1. As1 Br1 Rb4 (space group C2/c): DFT-HSE06 calculated minimum direct band gap 0.49 eV, calculated Eg (with SOC) 0.27 eV, calculated smallest same-k valence-to-conduction gap with SOC 0.46 eV
2. Ga1 P1 S1 Zn1 (space group R3m): DFT-HSE06 calculated minimum direct band gap 2.85 eV, calculated Eg (with SOC) 2.74 eV